DFT results

ordered Hf$_{1.5}$Zr$_{0.5}$Si (Fmm2, orthorhombic)
functional: PET-MAD-S 1.6 (machine-learned potential)
conventional cell volume: 450.7 Å³
number of atoms in the cell: 24
volume per atom: 18.78 Å³

Mg$_2$NBr (R$\bar{3}$m, rhombohedral)
functional: PET-OMat-S+D3(BJ) (machine-learned potential)
unit cell volume (hexagonal axes): 179.3 Å³
number of atoms in the cell: 12

Rh3CoGa4 (P4/mmm)
functional: MACE-MPA-0 (machine-learned potential)
unit-cell volume: 108.2 Å³
number of atoms in the cell: 8

Ge3Si3N8 (C2)
functional: SevenNet-l3i5 (machine-learned potential)
cell volume V: 297.7 Å³
number of atoms in the cell: 28

MgYCu2Si2 (P-3m1)
functional: DFT-LDA
unit cell volume: 93.51 Å³
number of formula units Z: 1

SiO2 (I-4)
functional: rigid-ion Morse (force field)
remark: doubtful
cell volume (Z = 8): 383.8 Å³
volume per atom: 15.99 Å³

ZrV$_2$O (zirconium vanadium oxide) (Cmmm, orthorhombic)
functional: PET-OMat-S (machine-learned potential)
volume of the unit cell (8 atoms): 120.1 Å³

BaIr$_3$Al$_4$ intermetallic (P4/mmm, tetragonal)
functional: SCAN
conventional cell volume: 147.5 Å³
number of formula units Z: 1